ordered In$_{0.5}$Ga$_{0.5}$N [R$\bar{3}$m], (0001)-plane biaxial strain: -3% by PBEsol on HSE06 bands + SOC (remark: doubtful) => hole mobility perpendicular to the strained plane at 300 K 33.30 cm² V⁻¹ s⁻¹